Q: What does r2SCAN with spin–orbit coupling give for intermetallic FePt3 in Pmmn, No. 59?
A: The magnetic anisotropy constant is 2.61 MJ/m³, the magnetic anisotropy energy is 0.96 meV per magnetic atom, the magnetic anisotropy field is 7.3 T, the magnetic hardness parameter is 2.02, the bound on the energy product is 161 kJ/m³ and the spin magnetisation is 0.90 T.
Experimentally, FePt3 (chemically disordered, Fm-3m) has a magnetic anisotropy constant of 0.006 MJ/m³ (film, uniaxial Ku, disordered by ion irradiation). Experimentally, FePt3 (disordered, Fm-3m) has a saturation moment per atom of 1 μB (disordered by plastic deformation, 24.9 at.% Fe).

Q: What does SevenNet-0 (machine-learned potential) give for intermetallic Ir3Au in R-3m, No. 166 (+2% (0001) biaxial strain)?
A: The lowest optical phonon at the zone centre (negative if imaginary) is 41.84 cm⁻¹.

Q: What does PBE0 give for a nearest-neighbor F_O–C_O pair in monoclinic O2Zr?
A: The binding energy (positive if they attract) (C_O(-2) + F_O(+1) → C_O–F_O(-1)) is 0.62 eV.

Q: What does r2SCAN with HSE06 band edges give for an In_i center in In2SnO5 (indium tin oxide) in Cmcm, No. 63 (Δμ at the growth limit of lowest defect ΔH_f) (remark: further charges may be stable)?
A: The formation energy with Fermi level at valence band top (charge +3) is -6.88 eV and the formation energy with Fermi level at valence band top (charge +2) is -4.09 eV.